* FeNi2 (space group Cmcm, #63): r2SCAN plasma frequency ωp 6.44 eV, rms band velocity at the Fermi level 4.17 ×10⁵ m/s, ρ0λ product 6.98 ×10⁻¹⁶ Ω m², minimum unscreened plasma frequency 5.75 eV, highest plasma frequency ωp in any direction 7.22 eV, figure of merit ρλ along the optimal transport axis 4.82 ×10⁻¹⁶ Ω m²
* TaSiAs (space group P4/nmm, #129): r2SCAN ε1 at 633 nm 17, imaginary part of the dielectric function at 633 nm 17
* NaCl-type neodymium nitride: r2SCAN shifted to the HSE06 gap (remark: 4f levels left out) refractive index in the long-wavelength limit 3.75, clamped-ion dielectric permittivity ε(∞) 14.0, optical constant n at 589 nm 2.68, direct-transition absorption onset at α = 1 × 10⁴ cm⁻¹ 0.71 eV, calculated energy difference ΔE (absorption onset minus band gap) 0.13 eV, direct-transition absorption onset at α = 10 × 10⁴ cm⁻¹ 0.78 eV
* Cd5SeS4 (space group R3m, #160), S_Cd, site at 0 0 0.8, multiplicity 3, Wyckoff letter a: r2SCAN+rVV10 with HSE06 band edges (remark: further charges may be stable) ZPL energy for electron capture by the +1 charge state 1.33 eV, E_rel (e⁻ capture at q = +1) 0.53 eV, mean phonon energy Eph for capture of an electron by the +1 charge state 21 meV, HR factor S, lower limit (e⁻ capture, charge state +1) 25.7, classical activation energy for non-radiative electron capture by a centre of charge +1 0.30 eV, PL band maximum ħω_max for radiative capture of a CBM electron in charge state +1 0.80 eV